{"compound": "CuO8W2Zn", "space_group": "No. 1", "method": "r²SCAN+U", "energy above hull [meV/atom]": 5, "density [g/cm³]": 7.82}
{"compound": "C8H6AgNO2", "space_group": "No. 14", "method": "r²SCAN+rVV10", "energy above hull [meV/atom]": 265, "cohesive energy [eV/atom]": 5.12, "density [g/cm³]": 2.44}
{"compound": "Na2Cu(CO3)2·3H2O", "space_group": "No. 14", "method": "r²SCAN+rVV10", "energy above hull [meV/atom]": 13, "cohesive energy [eV/atom]": 4.44, "density [g/cm³]": 2.41, "expt.": "density = 2.314 g/cm³ (single crystal)"}
{"compound": "ClHOTl2", "space_group": "No. 11", "method": "r²SCAN+rVV10", "energy above hull [meV/atom]": 16, "cohesive energy [eV/atom]": 3.24, "density [g/cm³]": 7.41, "formation energy with spin-orbit coupling [eV/atom]": -0.938}
{"compound": "BBaCuNdO5", "space_group": "No. 100", "method": "r²SCAN+U", "remark": "4f levels left out", "energy above hull [meV/atom]": 0.0, "density [g/cm³]": 6.33, "net moment without 4f moments [μB per formula unit]": 0.00}
{"compound": "AsCl6Cs", "space_group": "No. 15", "method": "r²SCAN+rVV10", "energy above hull [meV/atom]": 0.0, "cohesive energy [eV/atom]": 2.62, "density [g/cm³]": 3.19}
{"compound": "InS", "space_group": "No. 139", "method": "r2SCAN meta-GGA", "energy above hull [meV/atom]": 44, "cohesive energy [eV/atom]": 3.34, "density [g/cm³]": 5.46, "expt.": "InS (orthorhombic, Pnnm): density = 5.2 g/cm³ (298 K)"}
{"compound": "BaCaMgSbAs", "space_group": "Cmc21", "method": "r²SCAN+rVV10", "energy above hull [meV/atom]": 8, "cohesive energy [eV/atom]": 3.66, "density [g/cm³]": 4.34, "formation energy with spin-orbit coupling [eV/atom]": -1.234}